Calculated properties

crystal  symmetry  theory  phonon energy below which half of the resistivity at 77 K lies [meV]
orthorhombic N2 Si1 Ti4  Cmcm, no. 63  r²SCAN  22
YCu4Al  Cmmm  r²SCAN  13
trigonal Ga3 Pd2  P-3m1, no. 164  r²SCAN  11
tetragonal La1 P2 Rh2  P4/nmm, no. 129  r²SCAN  15
monoclinic NbTe2  C2/m, no. 12  PBEsol with spin–orbit coupling  8.6